First-principles data

LiLaC2N4 in P21/m
functional: the RPA on the bulk modulus (on r2SCAN's orbitals)
bulk modulus by the RPA: 85.1 GPa